Q: What does Boltzmann equation in r²SCAN+rVV10 give for CdAl2SiP4 (I-42m) (temperature: 300)?
A: The r²SCAN+rVV10 κl,avg at T = 300 K is 23.1 W/mK, the minimum principal component of κph(300 K) from the BTE at the r²SCAN level is 21.89 W/mK, the max/min LTC anisotropy at 300 K (DFT-r2SCAN + BTE) is 1.09, the ⟨Γ/ω⟩ (phonon BTE, r2SCAN, 300 K) is 0.53 % and the wave-like tunneling fraction of the lattice thermal conductivity at 300 K from the Boltzmann transport equation with r2SCAN is 0.42 %.